Computed values

| compound | symmetry | theory | result |
|---|---|---|---|
| Pr8Mn5C12 | C2/m, #12 | PBE | cell volume V 831.0 Å³; number of atoms in the cell 50 |
| NbSi2 | Cmcm | rVV10 | cell volume (12 atoms) 186.4 Å³ |
| EuPtGe | P213 | MACE-MPA-0 (machine-learned potential) | volume of the unit cell 286.7 Å³; number of formula units Z 4 |
| Zr3NiCu2Al3 | P-62m | r2SCAN | volume of the conventional unit cell 146.3 Å³; number of atoms in the cell 9 |